Computed values

At the PBEsol+DMFT level, CuNi3Co6 (Amm2) shows an electronic heat capacity coefficient γ of 211.0 mJ/(mol K²).

At the r2SCAN+rVV10 level, Cu2InGaTe4 (I-42m) shows an isochoric heat capacity (50 K) of 85.6 J/(mol K), an isochoric heat capacity (100 K) of 149.6 J/(mol K), an isochoric heat capacity (200 K) of 184.0 J/(mol K), an isochoric heat capacity (298 K) of 192.8 J/(mol K), an isochoric heat capacity (600 K) of 197.6 J/(mol K) and an isochoric heat capacity (1000 K) of 199.2 J/(mol K).